Formula	Symmetry	System	Functional	Metastable transition level above valence band (+3/+2) [eV]
InGaZnO4	P2/m, no. 10	substitutional nitrogen impurity at the oxygen site, long-range-ordered alloy	r2SCAN meta-GGA	0.13